According to r2SCAN+U, monoclinic Cs2NiH4F10 (space group P2_1/c) has a nearest neighbours (H–F) of 0.96 Å, a nearest neighbours (Ni–F) of 1.77 Å and a nearest neighbours (Cs–F) of 3.06 Å.
At the r2SCAN+rVV10 level, Ba3Te2S (space group P-3m1) shows an isochoric specific heat at 298 K of 0.210 J/(g K).
At the r2SCAN level, Sc6Ru5Si (space group Cmmm) shows a resistivity at 300 K (a) of 14 μΩ cm, a resistivity at 300 K (b) of 17 μΩ cm and a resistivity at 300 K (c) of 9.1 μΩ cm.
According to HSE06+BSE, triclinic C3H6N8 (space group P-1) (at 1.5 GPa) has a binding energy of the lowest direct exciton of 1.067 eV, an energy of the lowest bright exciton of 4.199 eV and a refractive index at 589 nm with excitons of 1.957.
According to r2SCAN, SnPS3 (space group P21/c) has a calculated widest gap near the Fermi level of 2.014 eV and a calculated gap between filled and empty levels of 2.014 eV.
At the r2SCAN level, Cu3Au-type MgPt3 shows a superconducting temperature at other mu star (0.10) of 1.8 K and a superconducting temperature at other mu star (0.16) of 0.57 K.
At the r2SCAN+U level, monoclinic U2(C2O4)F6·2H2O (space group C2/c) (remark: without LO-TO splitting) shows a highest zone-center phonon of 3575 cm-1.
At the r2SCAN level, tetragonal LiTh2Si2 (lithium thorium silicide) (space group P4/mbm) shows a field gradient's asymmetry (Si) of 0.84.
At the r2SCAN+rVV10 level, orthorhombic Y4C5 (010) grown on cubic BN (110) (remark: this method failed a lab check: work of separation) shows a work of separation of 2.24 J/m².
At the PET-OMat-S (machine-learned potential) level, monoclinic HgPb2SnS4 (mercury lead tin sulfide) (space group C2/m) shows a lowest optical phonon at the zone centre (negative if imaginary) of -80.54 cm⁻¹.
According to PBEsol, tetragonal LaTeSe2O (space group P4/nmm) has a volume of 23.1 Å³/atom.
At the PBEsol+DMFT level, orthorhombic Ru-Ni-Cu-Al compound RuNiCu5Al (space group Pmm2) (at 8 GPa) shows a largest lasting moment of a d shell in the paramagnet of 0.279 μB, a largest instantaneous moment of a d shell of 1.450 μB and a mass enhancement of the quasiparticles of 1.332.
According to WC, PbBi2O6 (space group P-31m) (at 7.5 GPa) has a calculated band gap of 0.16 eV. Experiment gives PbBi2O6 (PbSb2O6 type, P-31m) at ambient pressure an optical gap of 1.92 eV (diffuse reflectance).
At the HSE06 + SOC level, holes in tetragonal KLiTe (potassium lithium telluride) (space group P4/nmm) shows a Seebeck coefficient at 300 K (doping 1e+18 per cm³) of 532 μV/K, a Seebeck coefficient at 300 K (doping 1e+19 per cm³) of 334 μV/K, a Seebeck coefficient at 300 K (doping 1e+20 per cm³) of 144 μV/K and a Seebeck coefficient at 300 K (doping 1e+21 per cm³) of 51 μV/K.
At the r2SCAN level, monoclinic Ti-Ni-Zn compound Ti4Ni3Zn2 (space group C2/m) shows a formation energy of -0.28 eV/atom.
According to r2SCAN+rVV10, TaN (10-10) (P-6m2) grown on cubic Fe (100) has a work of separation of 2.75 J/m², a shortest distance across of 2.15 Å and a contact potential of 1.75 eV.
According to WC, a (010)-oriented monoclinic Hg2Zn2S3Se surface (space group Cm) (8.0 Å thin film) has a surface electron affinity of 4.00 eV.
According to r2SCAN+U, Li4FeWTe2O12 (space group P1) has a magnetic moment of 0.00 μB/atom.
At the r2SCAN level, tetragonal Mo-Ni-Cu compound Mo2Ni6Cu (space group P4_2/mnm) shows a resistivity times mean free path along worst axis of 32.4 ×10⁻¹⁶ Ω m².
At the r2SCAN level, orthorhombic Ba3Ag4Ge4 (barium silver germanide) (space group Immm) shows a wavelength (dip in reflectance) of 510 nm and a reflectance (dip in reflectance) of 35 %.
According to r2SCAN, Ti4VIr3 (space group I4/mmm) (remark: metallic, and in good metals electrons carry most of the heat) has an electronic thermal conductivity by Wiedemann Franz at 300 K of 21 W/(m K), a bulk over shear modulus of 2.64, a longitudinal sound speed of 5.35 km/s, a transverse sound speed of 2.69 km/s, a mean sound speed of 3.01 km/s, a Debye temperature of 366 K and a minimum lattice thermal conductivity of 1.0 W/(m K).
According to r2SCAN+rVV10, anti-ThCr2Si2-type Gd2BiO2 (001) grown on cubic CoAl2O4 (100) (remark: this method failed a lab check: work of separation) has a work of separation of 2.90 J/m².
According to r2SCAN, cubic Nb-Cr-Ga compound Nb6CrGa (space group Pm-3) has a mean field temperature of 928 K, a Curie Weiss temperature of 928 K and a magnon bandwidth of 275 meV.
At the r2SCAN level, hexagonal Sr-Ir-Ga compound SrIr2Ga9 (space group P6/mmm) shows a plasma frequency of 3.21 eV, a rms Fermi velocity of 7.23 ×10⁵ m/s, a resistivity times mean free path of 35.0 ×10⁻¹⁶ Ω m², a lowest plasma frequency of 3.03 eV, a highest plasma frequency of 3.54 eV and a resistivity times mean free path along best axis of 29.4 ×10⁻¹⁶ Ω m².